Computed values

Ti2BAs (space group Cmcm)
functional: hybrid DFT (HSE06)
cell volume (16 atoms): 220.3 Å³

In2Pt2Mg3 (space group R-3m)
functional: DFT (PBEsol)
cell volume (hexagonal axes): 397.6 Å³
number of formula units Z: 3
volume per atom: 18.93 Å³